Simulation summary

Compound & Symmetry & Theory & Result \\
\hline
Co$_{5}$Ge & Cmmm, orthorhombic & r²SCAN+DMFT at 600 K with a fixed double counting, paramagnetic & paramagnet's gap by DMFT 0.0 eV; largest instantaneous local moment along one axis by DMFT 1.51 μB; paramagnet's largest lasting local moment along one axis by DMFT 0.48 μB \\
Rb$_{3}$CaMg$_{2}$F$_{9}$ & P-3m1, trigonal & r²SCAN shifted to the HSE06 gap & refractive index at long wavelengths 1.45; electronic permittivity 2.10; refractive index at 589 nm 1.46; birefringence at long wavelengths 0.001; birefringence at 589 nm 0.001; Abbe number 110 \\